DFT results

Compound; Space group; System; Functional; Remark; Result
hexagonal TaNi3Ge2; P63/mmc, No. 194; -; PET-OMat-S (machine-learned potential); without LO-TO splitting; highest-frequency Γ mode without LO–TO splitting 261 cm-1
film of BiOCl(001) (P4/nmm) on C(100) (Fd-3m); -; -; r²SCAN+rVV10; -; shortest interatomic distance across the interface 2.91 Å
tetragonal CaMgGa3; I-4m2, No. 119; -; r2SCAN; -; "real part of the relative permittivity at 633 nm 4.0; imaginary part of the dielectric function at 633 nm 29"
BiTeS; C2/m; -; r²SCAN+SOC; The undoped crystal's own electrons and holes change the coefficient by 10 μV/K or more up to 10²⁰ per cm³ at 300 K, up to 10²⁰ at 600 K and up to 10²¹ at 900 K, and the second set's often at heavier doping and lower temperature too. Those values, of which some even have their sign reversed, hang on the overlap, and on giving electrons and holes the same relaxation time. r2SCAN can close a real gap. HSE06 gives these bands no gap; "intrinsic electrical conductivity in the most conductive direction divided by the relaxation time at 300 K 54 ×10¹⁸ per Ω m s; intrinsic electrical conductivity in the most conductive direction divided by the relaxation time at 600 K 74 ×10¹⁸ per Ω m s; intrinsic electrical conductivity in the most conductive direction divided by the relaxation time at 900 K 100 ×10¹⁸ per Ω m s; second-largest eigenvalue of the σ/τ tensor at zero doping and 300 K 15 ×10¹⁸ per Ω m s; second-largest eigenvalue of the σ/τ tensor at zero doping and 600 K 18 ×10¹⁸ per Ω m s; second-largest eigenvalue of the σ/τ tensor at zero doping and 900 K 20 ×10¹⁸ per Ω m s"
tetragonal K3IO5; P4/nmm, No. 129; -; r2SCAN; "has imaginary modes; without LO-TO splitting"; highest-frequency Γ mode without LO–TO splitting 816 cm-1
triclinic AgTa2F12; P-1, No. 2; -; r²SCAN+rVV10; -; "percent expansion of the a axis for 1% volume expansion 0.47; per cent change in b-axis length for a unit-cell volume change of 1 per cent 0.31; relative change in cell parameter c (%) for a relative volume change of 1% 0.28"
Sr8P5Br; I-4; -; HSE06; -; "theoretical E_g (direct) 2.24 eV; theoretical E_g (with SOC) 2.22 eV"
triclinic Nd3CBr5; P-1, No. 2; -; r²SCAN+rVV10; 4f levels left out; "distance to the convex hull 0.0 meV/atom; D_calc 5.17 g/cm^3"
CsPbI2Br; Pnma; -; HSE06, corrected for spin-orbit coupling; -; formation energy from the elements -1.18 eV per atom
Ga2Te3; I41md; electrons; HSE06+SOC; -; "peak relaxation-time-normalized power factor at 300 K 11 ×10¹⁰ W/(m K² s); peak relaxation-time-normalized power factor at 600 K 29 ×10¹⁰ W/(m K² s); peak relaxation-time-normalized power factor at 900 K 40 ×10¹⁰ W/(m K² s)"
orthorhombic Y3GaS6; Cmc21, No. 36; point defect V_Y, 8b site (0.18, 0.4, 0.09); HSE06; further charges may be stable; "E(3+/+) - E_VBM 0.62 eV; E_CBM - E(3+/+) 2.48 eV; E(+/-) - E_VBM 1.16 eV; E_CBM - E(+/-) 1.93 eV; E(-/3-) - E_VBM 1.75 eV; E_CBM - E(-/3-) 1.34 eV"
YAg2GaS4; P1; Y vacancy, site 1a at 0.86 0.08 0.44; HSE06; further charges may be stable; "E(-/3-) - E_VBM 0.93 eV; E_CBM - E(-/3-) 0.83 eV"
Ca8Mn3N8; C2/m; -; r2SCAN; -; "shear modulus of elasticity 46.3 GPa; E-modulus 116 GPa; Poisson's ratio σ 0.26; D_calc 3.25 g/cm^3; bulk modulus −V(∂P/∂V) 77.7 GPa; universal anisotropy index A^U 0.20"
monoclinic Pd4Pt3Au2; C2/m, No. 12; -; r2SCAN; -; "plasma energy ħω_p 5.18 eV; rms band velocity at the Fermi level 3.63 ×10⁵ m/s; bulk resistivity × electron mean free path 8.13 ×10⁻¹⁶ Ω m²; ħω_p,min 4.27 eV; maximum plasma energy ħω_p 6.07 eV; ρλ product along the best axis 5.74 ×10⁻¹⁶ Ω m²"
hexagonal Tc2N; P63/mmc, No. 194; -; r2SCAN; -; "r.m.s. velocity on the Fermi surface 5.09 10⁵ m/s; unscreened plasma frequency along a 5.36 eV; plasma frequency ω_p along b 5.36 eV; c-axis plasma energy ħω_p 5.39 eV"
triclinic NaBi3V2O10; P1, No. 1; -; r2SCAN; -; "elastic stiffness constant C24 -7.8 GPa; elastic stiffness constant C25 -2.2 GPa; elastic stiffness constant C26 -23.9 GPa; elastic stiffness constant C34 0.8 GPa; elastic stiffness constant C35 -4.5 GPa; elastic stiffness constant C36 9.5 GPa"